First-principles data

PtSe₂(0001)/BaSe(100) Schottky contact by r²SCAN+rVV10 with HSE06 band edges (remark: this method failed a lab check: a barrier's change between two metals on one substrate) -> n-type SBH 1.98 eV, p-type SBH 0.683 eV
single-layer WSSe (Se side down) contacted by Pd(111) by r²SCAN+rVV10 with HSE06 band edges (remark: this method failed a lab check: a barrier's change between two contacts, against spectra) -> n-type SBH 1.27 eV, p-type SBH 0.664 eV